First-principles data

Task: estimate the HSE06 result for Bi3InSe6 in R3m.
Answer: HSE06 hole complexity factor 0.9, hole mass m_h along the lowest-mass direction with the HSE06 hybrid functional 0.36 m_0, HSE06 hole effective mass along the heaviest direction 0.38 m_0, minimum vertical separation between the two highest valence bands near the VBM (HSE06) 0.34 eV, assured HSE06 complexity factor for holes 0.9 and assured m*_DOS,h (HSE06) 0.35 m_0